a symmetry test for polarity (on r²SCAN+rVV10's structure) gives Rb<sub>4</sub>Au<sub>3</sub>Se<sub>3</sub>Br [#187] an intrinsic coercive electric field E<sub>c</sub> of 0.0 MV/cm.
a switching path (energies and Berry phases in r²SCAN) predicts that WO3 [Ima2] has an intrinsic coercive electric field E<sub>c</sub> of 6.9 MV/cm.